Ge3 Ir4 Sr2 Ta1 (P-4m2)
functional: r²SCAN
electric field gradient Vzz at Sr: 0.56 ×10²¹ V/m²
(Vxx − Vyy)/Vzz at the Sr site: 0.69
abs(CQ) for Sr: 4.16 MHz
position of the highest-frequency peak in the strontium NQR spectrum: 0.665 MHz
(Vxx − Vyy)/Vzz at the Ta site: 0.00

MnFe3Nb8O24 (P1)
functional: r2SCAN+U
electric field gradient Vzz at Mn: 0.95 ×10²¹ V/m²
(Vxx − Vyy)/Vzz at the Mn site: 0.86
abs(CQ) for Mn: 7.60 MHz
position of the highest-frequency peak in the manganese NQR spectrum: 2.06 MHz

1T-Nb2CS2 (P-3m1)
functional: r2SCAN+rVV10
electric field gradient Vzz at S: -2.62 ×10²¹ V/m²
(Vxx − Vyy)/Vzz at the S site: 0.00
abs(CQ) for S: 4.39 MHz
position of the highest-frequency peak in the sulfur NQR spectrum: 2.20 MHz

Ca1 Sc1 Sn2 (Amm2)
functional: r²SCAN
electric field gradient Vzz at Ca: -0.61 ×10²¹ V/m²
(Vxx − Vyy)/Vzz at the Ca site: 0.10
abs(CQ) for Ca: 0.603 MHz
position of the highest-frequency peak in the calcium NQR spectrum: 0.129 MHz
electric field gradient Vzz at Sc: -0.21 ×10²¹ V/m²
(Vxx − Vyy)/Vzz at the Sc site: 0.87

Ti3TaC (C2/m)
functional: r²SCAN
electric field gradient Vzz at Ta: -11.8 ×10²¹ V/m²
(Vxx − Vyy)/Vzz at the Ta site: 0.77
abs(CQ) for Ta: 902 MHz
position of the highest-frequency peak in the tantalum NQR spectrum: 181 MHz
electric field gradient Vzz at C: -0.41 ×10²¹ V/m²
(Vxx − Vyy)/Vzz at the C site: 0.73

Ca1 O6 Se2 (P2_1/c)
functional: r²SCAN
electric field gradient Vzz at Ca: 2.64 ×10²¹ V/m²
(Vxx − Vyy)/Vzz at the Ca site: 0.48
abs(CQ) for Ca: 2.60 MHz
position of the highest-frequency peak in the calcium NQR spectrum: 0.544 MHz

F4 Mg1 Ni1 (Cmmm)
functional: r2SCAN+U
electric field gradient Vzz at Mg: 0.69 ×10²¹ V/m²
(Vxx − Vyy)/Vzz at the Mg site: 0.46
abs(CQ) for Mg: 3.30 MHz
position of the highest-frequency peak in the magnesium NQR spectrum: 0.954 MHz
electric field gradient Vzz at Ni: -1.08 ×10²¹ V/m²
(Vxx − Vyy)/Vzz at the Ni site: 0.25

FeCo6Rh (Amm2)
functional: r²SCAN
electric field gradient Vzz at Fe: 1.27 ×10²¹ V/m²
(Vxx − Vyy)/Vzz at the Fe site: 0.02
electric field gradient Vzz at Rh: 0.84 ×10²¹ V/m²
(Vxx − Vyy)/Vzz at the Rh site: 0.04

Al1 Ba3 Ga1 Ge2 (Imm2)
functional: r²SCAN
electric field gradient Vzz at Ga: -3.43 ×10²¹ V/m²
(Vxx − Vyy)/Vzz at the Ga site: 0.01
abs(CQ) for Ga: 14.2 MHz
position of the highest-frequency peak in the gallium NQR spectrum: 7.09 MHz
electric field gradient Vzz at Al: -0.88 ×10²¹ V/m²
(Vxx − Vyy)/Vzz at the Al site: 0.64

Cr1 Li1 O7 V2 (C2)
functional: r2SCAN+U
electric field gradient Vzz at Li: 0.168 ×10²¹ V/m²
(Vxx − Vyy)/Vzz at the Li site: 0.69
abs(CQ) for Li: 0.163 MHz
position of the highest-frequency peak in the lithium NQR spectrum: 0.088 MHz
electric field gradient Vzz at Cr: 1.42 ×10²¹ V/m²
(Vxx − Vyy)/Vzz at the Cr site: 0.22

N2 Ni1 Zr2 (I4/mmm)
functional: r²SCAN
electric field gradient Vzz at Ni: 3.03 ×10²¹ V/m²
(Vxx − Vyy)/Vzz at the Ni site: 0.00
abs(CQ) for Ni: 11.9 MHz
position of the highest-frequency peak in the nickel NQR spectrum: 5.93 MHz
electric field gradient Vzz at Zr: 3.71 ×10²¹ V/m²
(Vxx − Vyy)/Vzz at the Zr site: 0.00

Ag1 Cl4 Cu1 Na2 (Pmn2_1)
functional: r2SCAN+rVV10
electric field gradient Vzz at Na: -0.41 ×10²¹ V/m²
(Vxx − Vyy)/Vzz at the Na site: 0.25
abs(CQ) for Na: 1.03 MHz
position of the highest-frequency peak in the sodium NQR spectrum: 0.523 MHz
electric field gradient Vzz at Ag: 7.68 ×10²¹ V/m²
(Vxx − Vyy)/Vzz at the Ag site: 0.10

Al8 Ba1 Ca3 (P3m1)
functional: r²SCAN
electric field gradient Vzz at Ba: 0.78 ×10²¹ V/m²
(Vxx − Vyy)/Vzz at the Ba site: 0.00
abs(CQ) for Ba: 4.47 MHz
position of the highest-frequency peak in the barium NQR spectrum: 2.24 MHz

Ba2 Cu1 Ge3 Pt4 (P-4m2)
functional: r²SCAN
electric field gradient Vzz at Ba: 1.86 ×10²¹ V/m²
(Vxx − Vyy)/Vzz at the Ba site: 0.69
abs(CQ) for Ba: 10.6 MHz
position of the highest-frequency peak in the barium NQR spectrum: 5.71 MHz
electric field gradient Vzz at Cu: 1.36 ×10²¹ V/m²
(Vxx − Vyy)/Vzz at the Cu site: 0.00

O6 P4 S1 (P2_1/c)
functional: r2SCAN+rVV10
electric field gradient Vzz at S: 17.2 ×10²¹ V/m²
(Vxx − Vyy)/Vzz at the S site: 0.02
abs(CQ) for S: 28.8 MHz
position of the highest-frequency peak in the sulfur NQR spectrum: 14.4 MHz

GeSe (R3m)
functional: r²SCAN
electric field gradient Vzz at Ge: -2.81 ×10²¹ V/m²
(Vxx − Vyy)/Vzz at the Ge site: 0.00
abs(CQ) for Ge: 13.3 MHz
position of the highest-frequency peak in the germanium NQR spectrum: 2.22 MHz
electric field gradient Vzz at Se: -4.60 ×10²¹ V/m²
(Vxx − Vyy)/Vzz at the Se site: 0.00